First-principles data

r2SCAN run on Ti2FeCoSb2 in P-4m2 finished: total spin moment = 0.00 μB/formula unit